Calculated properties

| compound | symmetry | case | functional | remark | net magnetization [μ_B/atom] |
|---|---|---|---|---|---|
| Ca3PbTi4O12 | Pm | - | HSE06 | - | 0.00 |
| Mn3N2 (manganese(II) nitride) | I4/mmm | -1% (001) biaxial strain | OFR2 | not the ground state | 1.36 |
| PrFe4P12 | Im-3 | - | r2SCAN0 | 4f moments left out | 0.03 |
| KMnAs2O7 | P-1 | - | r2SCAN+U | - | 0.00 |
| hexagonal GST-147 | - | - | r2SCAN+D4 | - | 0.00 |
| CrRh2Pt3 | Fddd | - | r2SCAN | - | 0.00 |
| Ti8Ga2C4Sb3 | R3m | - | r2SCAN | the magnetic order is undecided | 0.04 |
| Y4IrTe2Se | P2/m | - | r2SCAN+rVV10 | - | 0.00 |
| Co2Cu2NiAg | Cm | periodic 2/2 multilayer | PBEsol | - | 0.60 |
| La5Pt2In | I4/mcm | - | r2SCAN | - | 0.05 |
| Sb2S3 (antimony trisulfide) | R-3m | - | rev-vdW-DF2 | - | 0.00 |
| CsCrP2S7 | C2 | - | r2SCAN | - | 0.00 |
| SrCaCuF6 | P-31c | - | r2SCAN | - | 0.11 |
| HoAlB4 | P6/mmm | - | r2SCAN | 4f moments left out | 0.00 |
| ScMnCl5 | C2/c | spins 90° spiral | LDA+U | doubtful: it relaxed to a cell whose proportions differ from the given one's by over 8% | 0.00 |
| Hf2NbFe | P4/mmm | - | r2SCAN | - | 0.13 |